DFT results

With spin-polarised G₀W₀@r2SCAN, we obtain for orthorhombic perovskite ScVO3 (start: r²SCAN) an energy of the lowest unoccupied d state above the CBM (G0W0 from r2SCAN) of 0.00 eV.